Simulation summary

Formula & Space group & Theory & Result \\
\hline
BaNi2In & Cmcm & DFT (r2SCAN) & energy above the convex hull 107 meV atom⁻¹; cohesive energy per atom 3.62 eV atom⁻¹; density of states at the Fermi energy 0.61 per eV per atom; bare Sommerfeld coefficient 5.72 mJ/(mol K²); volumetric mass density 6.41 g/cm³ \\
tetragonal Nb$_4$WSi$_3$ & I4/mcm & DFT (r2SCAN) & energy above the convex hull 0.0 meV atom⁻¹; cohesive energy per atom 6.60 eV atom⁻¹; density of states at the Fermi energy 0.64 per eV per atom; bare Sommerfeld coefficient 12.00 mJ/(mol K²); volumetric mass density 8.50 g/cm³; formation energy per atom including spin-orbit coupling -0.633 eV atom⁻¹ \\
tetragonal TiPt$_6$Zn & P4/mmm & DFT (r2SCAN) & energy above the convex hull 0.0 meV atom⁻¹; cohesive energy per atom 5.73 eV atom⁻¹; density of states at the Fermi energy 0.66 per eV per atom; bare Sommerfeld coefficient 12.48 mJ/(mol K²); volumetric mass density 17.91 g/cm³; formation energy per atom including spin-orbit coupling -0.680 eV atom⁻¹ \\
Ni2RhCu & P4/mmm & DFT (r2SCAN) & energy above the convex hull 41 meV atom⁻¹; cohesive energy per atom 4.62 eV atom⁻¹; density of states at the Fermi energy 0.62 per eV per atom; bare Sommerfeld coefficient 5.80 mJ/(mol K²); volumetric mass density 10.07 g/cm³ \\
tetragonal Sc$_4$ZrRu$_5$ & P4/mmm & DFT (r2SCAN) & energy above the convex hull 8 meV atom⁻¹; cohesive energy per atom 5.94 eV atom⁻¹; density of states at the Fermi energy 0.57 per eV per atom; bare Sommerfeld coefficient 13.5 mJ/(mol K²); volumetric mass density 7.81 g/cm³ \\
orthorhombic CoRhIr & Imm2 & DFT (r2SCAN) & energy above the convex hull 86 meV atom⁻¹; cohesive energy per atom 5.70 eV atom⁻¹; density of states at the Fermi energy 1.24 per eV per atom; bare Sommerfeld coefficient 8.73 mJ/(mol K²); volumetric mass density 15.02 g/cm³; formation energy per atom including spin-orbit coupling 0.050 eV atom⁻¹ \\
tetragonal Sc$_5$CoRu$_4$ & P4/mmm & DFT (r2SCAN) & energy above the convex hull 7 meV atom⁻¹; cohesive energy per atom 5.52 eV atom⁻¹; density of states at the Fermi energy 0.62 per eV per atom; bare Sommerfeld coefficient 14.5 mJ/(mol K²); volumetric mass density 7.08 g/cm³ \\
rhombohedral Fr$_2$TaTe$_3$O$_{12}$ & R$\bar{3}$m & DFT (r2SCAN) & energy above the convex hull 0.0 meV atom⁻¹; density of states at the Fermi energy 0.15 per eV per atom; bare Sommerfeld coefficient 6.5 mJ/(mol K²); volumetric mass density 7.11 g/cm³; formation energy per atom including spin-orbit coupling -1.679 eV atom⁻¹ \\